Calculations on CoGa3 (space group P4/mmm) (on the lattice of CoAl3) with GGA-PBEsol yield a density of states within about 0.2 eV of the Fermi level of 0.520 states/eV per atom and a mean Fermi velocity of 5.935 10⁵ m/s.
With r²SCAN, we obtain for TiP-type zirconium monoarsenide (+3.6% (0001) biaxial strain) a density of states within about 0.2 eV of the Fermi level of 0.373 states/eV per atom, an energy relative to the unstrained cell of 30.02 meV/atom and a mean in-plane stress, positive in tension of 6.297 GPa.
With r2SCAN+rVV10, we obtain for CN₂VZr₂ (space group P3m1) (lattice fixed to that of Ti₂VCN₂) a density of states within about 0.2 eV of the Fermi level of 0.302 states/eV per atom.
Calculations on AlNbRu₂ (space group P4/mmm) with r²SCAN yield a density of states within about 0.2 eV of the Fermi level of 0.269 states/eV per atom and a mean Fermi velocity of 4.785 10⁵ m/s.
With r²SCAN, we obtain for rock-salt columbium carbide (space group Fm-3m) a density of states within about 0.2 eV of the Fermi level of 0.354 states/eV per atom and a mean Fermi velocity of 8.451 10⁵ m/s.
Calculations on TaTiSi (space group P3m1) with PW91 yield a density of states within about 0.2 eV of the Fermi level of 0.700 states/eV per atom, a mean Fermi velocity of 3.359 10⁵ m/s, a Drude plasma energy (mean over directions) of 3.927 eV, a Drude plasma energy (in the basal plane) of 4.703 eV, a Drude plasma energy (along c) of 1.427 eV and a resistivity times mean free path, ρλ (mean over directions) of 13.63 10⁻¹⁶ Ω m².
With GGA-PBE, we obtain for AlRu₃ (space group Fm-3m) (lattice fixed to that of Cu₃Al) a density of states within about 0.2 eV of the Fermi level of 0.959 states/eV per atom, a mean Fermi velocity of 2.190 10⁵ m/s, a spin polarisation near the Fermi level of 0.68 % and a largest spin moment on one atom of 0.610 μB.
Calculations on CuGeIn₂O₆ (space group P-6m2) with DFT-LDA (remark: doubtful) yield a density of states within about 0.2 eV of the Fermi level of 0.140 states/eV per atom and a spin polarisation near the Fermi level of 23.48 %.
With r²SCAN, we obtain for C₃TaW₂ (space group P-6m2) a density of states within about 0.2 eV of the Fermi level of 0.338 states/eV per atom, a shear modulus (Hill average) of 239.1 GPa, a Young's modulus (Hill average) of 589.0 GPa, an elastic constant C11 of 653.5 GPa, an elastic constant C12 of 226.2 GPa and an elastic constant C13 of 159.2 GPa.
Calculations on the (11-20) face of Al₂InSbSr (space group P3m1) (slab thickness = 6.8 Å) with DFT-LDA (remark: doubtful) yield a density of states within about 0.2 eV of the Fermi level of 0.489 states/eV per atom.
Calculations on NaCl-type yttrium monoarsenide (-1.5% (001) biaxial strain) with r²SCAN yield a density of states within about 0.2 eV of the Fermi level of 0.082 states/eV per atom, a Drude plasma energy (mean over directions) of 1.908 eV, a Drude plasma energy (along c) of 1.861 eV, a resistivity times mean free path, ρλ (mean over directions) of 87.81 10⁻¹⁶ Ω m², a resistivity times mean free path, ρλ (in the basal plane) of 85.49 10⁻¹⁶ Ω m² and a resistivity times mean free path, ρλ (along c) of 92.86 10⁻¹⁶ Ω m².
With GGA-PBEsol, we obtain for nickeline (NiAs) (space group P63/mmc) (+2% biaxial strain in the (11-20) plane, other dimensions held) a density of states within about 0.2 eV of the Fermi level of 0.581 states/eV per atom, a mean Fermi velocity of 5.623 10⁵ m/s, a Drude plasma energy (mean over directions) of 6.373 eV, a resistivity times mean free path, ρλ (mean over directions) of 8.223 10⁻¹⁶ Ω m², an energy relative to the unstrained cell of 11.40 meV/atom and a mean in-plane stress, positive in tension of 6.162 GPa.
With rev-vdW-DF2, we obtain for a 2D sheet of B₂CTe (bilayer, 0° twist, B atop B) a density of states within about 0.2 eV of the Fermi level of 0.214 states/eV per atom and a binding energy of the two layers of 0.746 J/m².
With GGA-PBEsol, we obtain for GaHfPd₂ (space group Fm-3m) (lattice fixed to that of HfPd₂Al) a density of states within about 0.2 eV of the Fermi level of 0.572 states/eV per atom and a mean Fermi velocity of 4.472 10⁵ m/s.
Calculations on LaAl2 (space group Fd-3m) (on the lattice of CaAl2) with LAK yield a density of states within about 0.2 eV of the Fermi level of 0.531 states/eV per atom.
With GGA-PBE, we obtain for a sheet of tetragonal FeTe (space group P4/nmm) (1 layer) (remark: doubtful) a density of states within about 0.2 eV of the Fermi level of 0.520 states/eV per atom and a spin polarisation near the Fermi level of -5.83 %.
Calculations on ScS (space group Fm-3m) (on the lattice of ScSe) with GGA-PBE yield a density of states within about 0.2 eV of the Fermi level of 0.685 states/eV per atom and a mean Fermi velocity of 5.915 10⁵ m/s.
With WC, we obtain for C₂TiV (space group P-4m2) a density of states within about 0.2 eV of the Fermi level of 0.486 states/eV per atom and a mean Fermi velocity of 3.796 10⁵ m/s.
With GGA-PBEsol, we obtain for hcp osmium (-0.8% (0001) biaxial strain) a density of states within about 0.2 eV of the Fermi level of 0.578 states/eV per atom, a mean Fermi velocity of 8.163 10⁵ m/s, a Drude plasma energy (mean over directions) of 8.755 eV, a Drude plasma energy (in the basal plane) of 8.291 eV, a Drude plasma energy (along c) of 9.614 eV and a resistivity times mean free path, ρλ (mean over directions) of 5.393 10⁻¹⁶ Ω m².
Calculations on B2 AgMg (+1.5% (001) biaxial strain) with GGA-PBEsol yield a density of states within about 0.2 eV of the Fermi level of 0.275 states/eV per atom, a mean Fermi velocity of 12.63 10⁵ m/s, a Drude plasma energy (mean over directions) of 8.508 eV, a Drude plasma energy (in the basal plane) of 8.524 eV, a Drude plasma energy (along c) of 8.476 eV and a resistivity times mean free path, ρλ (mean over directions) of 9.066 10⁻¹⁶ Ω m².
Calculations on ordered AgIn₀.₅Ga₀.₅ (space group P4/mmm) with r²SCAN yield a density of states within about 0.2 eV of the Fermi level of 0.313 states/eV per atom, a Drude plasma energy (mean over directions) of 9.184 eV, a Drude plasma energy (in the basal plane) of 9.376 eV, a Drude plasma energy (along c) of 8.787 eV, a resistivity times mean free path, ρλ (mean over directions) of 8.264 10⁻¹⁶ Ω m² and a resistivity times mean free path, ρλ (in the basal plane) of 7.892 10⁻¹⁶ Ω m².
With GGA-PBE, we obtain for LaAl2Ge2 (space group P-3m1) (+2% uniaxial strain along [0001], other dimensions held) a density of states within about 0.2 eV of the Fermi level of 0.369 states/eV per atom, an energy relative to the unstrained cell of 3.333 meV/atom and a uniaxial stress, positive in tension of 2.183 GPa.
Calculations on ordered Ta₀.₅Nb₀.₅Ru (space group P4/mmm) with rev-vdW-DF2 yield a density of states within about 0.2 eV of the Fermi level of 0.896 states/eV per atom and a mean Fermi velocity of 3.890 10⁵ m/s.
Calculations on tetragonal hafnium(II) hydride with GGA-PBE yield a density of states within about 0.2 eV of the Fermi level of 0.167 states/eV per atom and a mean Fermi velocity of 5.044 10⁵ m/s.